Calculated properties

## Na3TiCl6 in #14
r²SCAN+U results
first-order pressure coefficient of the electronic gap: -21.2 meV/GPa
theoretical band gap volume deformation potential: 0.53 eV
theoretical hydrostatic deformation potential of the lowest direct gap (dE/d ln V): 0.41 eV
volume dependence of the magnetic moment, ∂ln m/∂ln V: 0.05
bulk modulus B: 24.9 GPa